Simulation summary

Task: estimate the r2SCAN+rVV10 result for hexagonal tungsten carbide (10-10) grown on orthorhombic nickel germanide (001).
Answer: work of separation 3.02 J/m², shortest distance across 1.93 Å and contact potential 1.04 eV

Task: estimate the r2SCAN+rVV10 result for triclinic HZO (101) [baddeleyite (-101)] grown on orthorhombic AlInN2 (110) [wurtzite (10-10)].
Answer: work of separation 2.18 J/m², shortest distance across 1.84 Å and interface dipole -0.0800 eV

Q: What does r2SCAN+rVV10 give for Fm-3m Al(100) on I4/mmm Gd2BiO2(001), fit 3?
A: The work of separation is 2.20 J/m², the shortest distance across is 3.01 Å and the contact potential is 0.307 eV.

Task: estimate the r2SCAN+rVV10 result for the ZnPSe3 bilayer (remark: this method failed a lab check: work of separation).
Answer: work of separation 0.255 J/m²

Q: What does r2SCAN+rVV10 give for cubic tantalum carbide (100) grown on trigonal titanium ditelluride (0001)?
A: The work of separation is 1.00 J/m², the shortest distance across is 2.95 Å and the contact potential is -1.29 eV.

Q: What does r2SCAN+rVV10 give for titanium dioxide (110) (P42/mnm) grown on hexagonal silicon nitride (11-20)?
A: The work of separation is 2.18 J/m², the shortest distance across is 1.65 Å and the interface dipole is -1.45 eV.

Task: estimate the r2SCAN+rVV10 result for rhombohedral copper gallium oxide (01-12) grown on monoclinic gallium oxide (100), lattice match 2.
Answer: work of separation 1.41 J/m², shortest distance across 1.92 Å and interface dipole 0.336 eV

Q: What does r2SCAN+rVV10 give for I-42m Cu2CdGeTe4(001) on P4/nmm BaZrN2(001)?
A: The work of separation is 1.11 J/m², the shortest distance across is 1.89 Å and the interface dipole is 2.11 eV.

Task: estimate the r2SCAN+rVV10 result for F-43m CuCl(110) on P-4m2 Si3Ge(112) [diamond structure (110)].
Answer: work of separation 1.29 J/m² and shortest distance across 2.20 Å

Task: estimate the r2SCAN+rVV10 result for cubic aluminum phosphide (110) grown on orthorhombic lanthanum scandate (100).
Answer: work of separation 2.01 J/m², shortest distance across 1.79 Å and interface dipole 1.90 eV

Task: estimate the r2SCAN+rVV10 result for cubic magnesium aluminate (110) grown on tetragonal barium titanate (110).
Answer: work of separation 2.73 J/m², shortest distance across 1.83 Å and interface dipole 0.52 eV

Q: What does r2SCAN+rVV10 give for hexagonal gallium nitride (10-10) grown on tetragonal gadolinium vanadate (110)?
A: The work of separation is 1.02 J/m², the shortest distance across is 1.87 Å and the interface dipole is -0.78 eV.

Q: What does r2SCAN+rVV10 give for tetragonal hafnium oxide (001) grown on cubic strontium titanate (100)?
A: The work of separation is 1.50 J/m², the shortest distance across is 1.94 Å and the interface dipole is 0.951 eV.

Q: What does r2SCAN+rVV10 give for the silver (111)/Ta-terminated ε-Fe2N-structured ditantalum nitride (10−11) interface?
A: The work of separation is 3.01 J/m², the work of adhesion (at most twice the metal's surface energy) is 2.48 J/m², the contact angle is 0 degrees and the spacing is 1.84 Å.

Task: estimate the r2SCAN+rVV10 result for R-3m B6P(01-12) on Pca21 ZrO2(210).
Answer: work of separation 2.28 J/m², shortest distance across 1.44 Å and interface dipole 1.59 eV

Task: estimate the r2SCAN+rVV10 result for orthorhombic Ag3Sn (100) grown on orthorhombic copper germanium telluride (010).
Answer: work of separation 0.874 J/m², shortest distance across 2.58 Å and contact potential -0.0979 eV

Task: estimate the r2SCAN+rVV10 result for cubic titanium carbide (100) grown on tetragonal silver indium sulfide (101) (remark: this method failed a lab check: work of separation).
Answer: work of separation 0.90 J/m²

Q: What does r2SCAN+rVV10 give for Pm-3m PrCd(100) on Fm-3m MgO(100) (remark: this method failed a lab check: work of separation)?
A: The work of separation is 0.634 J/m².

Q: What does r2SCAN+rVV10 give for cubic lanthanum monotelluride (100) grown on orthorhombic titanium monosilicide (210)?
A: The work of separation is 1.37 J/m², the shortest distance across is 2.91 Å and the contact potential is -1.36 eV.

Q: What does r2SCAN+rVV10 give for Fd-3m MgRh2O4(111) on P-3m1 HfS2(0001)?
A: The work of separation is 1.10 J/m², the shortest distance across is 2.32 Å and the interface dipole is -1.17 eV.

Q: What does r2SCAN+rVV10 give for Pnma PbCl2(001) on I41/a CaZnF4(112)?
A: The work of separation is 0.472 J/m², the shortest distance across is 2.38 Å and the interface dipole is -0.0543 eV.

Q: What does r2SCAN+rVV10 give for the chromium (110)/Fe2P-structured palladium silicide (0001) interface?
A: The work of separation is 3.35 J/m², the work of adhesion (at most twice the metal's surface energy) is 3.35 J/m², the contact angle is 86 degrees and the spacing is 1.94 Å.

Q: What does r2SCAN+rVV10 give for P213 CoSi(110) on P42/nmc ZrO2(100) (remark: this method failed a lab check: work of separation)?
A: The work of separation is 1.40 J/m².

Q: What does r2SCAN+rVV10 give for rhombohedral KHoS2 (10-11) grown on tetragonal copper gallium sulfide (110)?
A: The work of separation is 0.384 J/m², the shortest distance across is 2.28 Å and the interface dipole is -1.39 eV.

Q: What does r2SCAN+rVV10 give for rhombohedral strontium orthovanadate (0001) grown on hexagonal silver cobalt oxide (0001)?
A: The work of separation is 1.43 J/m², the shortest distance across is 2.17 Å and the interface dipole is -1.51 eV.

Task: estimate the r2SCAN+rVV10 result for rhombohedral sodium lutetium sulfide (10-11) grown on rhombohedral sodium bifluoride (11-20), lattice match 3.
Answer: work of separation 0.730 J/m², shortest distance across 2.12 Å and interface dipole 0.948 eV

Task: estimate the r2SCAN+rVV10 result for cubic TbZn (110) grown on tetragonal ruthenium dioxide (100).
Answer: work of separation 4.39 J/m², shortest distance across 1.96 Å and contact potential -2.19 eV

Task: estimate the r2SCAN+rVV10 result for Hf(0001) on CaF2(110) (fluorite structure) (remark: this method failed a lab check: a work of adhesion's change between two substrates).
Answer: work of separation 0.89 J/m², work of adhesion (at most twice the metal's surface energy) 0.89 J/m² and contact angle 126 degrees

Task: estimate the r2SCAN+rVV10 result for tetragonal platinum manganese (101) grown on hexagonal ruthenium (10-11), lattice match 2.
Answer: work of separation 4.41 J/m², shortest distance across 2.50 Å and contact potential -0.0523 eV

Task: estimate the r2SCAN+rVV10 result for cubic boron phosphide (110) grown on rhombohedral KPrTe2 (10-14).
Answer: work of separation 0.76 J/m², shortest distance across 2.40 Å and interface dipole 1.19 eV

Task: estimate the r2SCAN+rVV10 result for cubic PrCd (100) grown on cubic NdPt2 (100), lattice match 3.
Answer: work of separation 3.03 J/m², shortest distance across 2.80 Å and contact potential -0.884 eV

Q: What does r2SCAN+rVV10 give for titanium disilicide (010) (Cmcm) grown on orthorhombic hafnium disilicide (010)?
A: The work of separation is 4.71 J/m², the shortest distance across is 2.63 Å and the contact potential is -0.0690 eV.